## trigonal Ti3PoCl7 (P3m1, #156)
r2SCAN+U+rVV10 results
other spins edge below the valence band top: 0.60 eV
other spins edge above the conduction band bottom: 0.54 eV

## trigonal V2NbSiC4 (P3m1, #156)
DFT (r2SCAN) results
lowest optical phonon at the zone centre (negative if imaginary): 90.89 cm⁻¹

## orthorhombic SnNaRbF6 (Pbcn, #60)
DFT (r2SCAN) results
field gradient Vzz (Na): 0.38 ×10²¹ V/m²
field gradient's asymmetry (Na): 0.33
quadrupole coupling size (Na): 0.967 MHz
highest NQR line (Na): 0.493 MHz
field gradient Vzz (Sn): 2.86 ×10²¹ V/m²
field gradient's asymmetry (Sn): 0.33

## monoclinic CeKSiS4 (P2_1, #4)
r2SCAN+rVV10 and HSE06 results
static permittivity: 10.3

## monoclinic ZnCu2SiSe2S2 (C2, #5)
DFT (r2SCAN) results
remark: without LO-TO splitting
top optical phonon: 479 cm-1

## tetragonal AlIn3Sb4 (I-42m, #121)
r2SCAN and r2SCAN+rVV10 results
electronic permittivity: 13.3
ionic permittivity: 1.91
refractive index: 3.64
birefringence: 0.015
reflectance below the gap: 0.324
electronic polarisability: 50.9 Å³ per formula unit

## Pb4Zr3TiO12 (P1), carriers: holes
HSE06 with spin-orbit coupling where it matters, averaged at 300 K results
mean hole mass in HSE06: 0.81 mₑ

## NiPdSi2 (P21/m), Pd 3d core level, reference: palladium, in space group 225
DFT (r2SCAN) results
binding energy from the Fermi level: 337.67 eV
binding energy shift: 2.59 eV
initial state part of the shift: 1.86 eV
screening part of the shift: 0.72 eV

## monoclinic HgAg2GeF8 (P2/m, #10)
DFT (r2SCAN) results
electron density of states mass: 0.59 m_e
effective density of conduction states at 300 K: 1.1e+19 per cm³
distance to the next conduction band: 2.78 eV
hole mass: 14 m_e
hole density of states mass: 16 m_e
effective density of valence states at 300 K: 1.6e+21 per cm³

## tetragonal NiCo3Mn4(100) surface (I4/mmm, #139), 6.0 Å film
HSE12 results
remark: doubtful: it includes the strain energy of another functional's geometry
surface energy: 1.20 J/m2

## Li7Cu (Cmmm), +3% shear strain between [010] and [100]
DFT (PBEsol) results
mean distance to the nearest neighbour: 2.705 Å
shortest distance from Li to its first shell of neighbours: 2.600 Å
longest distance from Li to its first shell of neighbours: 3.360 Å

## LaMg2Au4Zn (R-3m)
DFT (r2SCAN) results
interband ε2 (0.5 eV): 65
interband ε2 (0.75 eV): 42
interband ε2 (1 eV): 32
interband ε2 (1.25 eV): 35
interband ε2 (1.5 eV): 34
interband ε2 (2 eV): 19

## cubic La3CaSe4 (Pm-3m, #221)
r2SCAN+rVV10 results
states at the Fermi level per eV per atom of its element (Ca 3d): 0.38
states at the Fermi level per eV per atom of its element (La 5d): 0.78
states at the Fermi level per eV per atom of its element (La 4f): 0.20
states at the Fermi level per eV per atom of its element (Se 4p): 0.053

## C-type Sc2O3
hybrid DFT (HSE06) results
theoretical least direct gap: 5.69 eV
measured: band gap 6.0 eV (cubic)

## tetragonal AlZn2AgSe4 (I-42m, #121), vacant Se site (Va_Se), in the growth that favours it most
r2SCAN with HSE06 band edges results
formation energy with Fermi level in mid gap: 2.35 eV

## C13H17BrN2O (P21)
r2SCAN+rVV10 results
mean Bader charge (C): 0.21 e
mean Bader charge (H): 0.10 e
mean Bader charge (O): -1.12 e
mean Bader charge (N): -1.31 e
mean Bader charge (Br): -0.74 e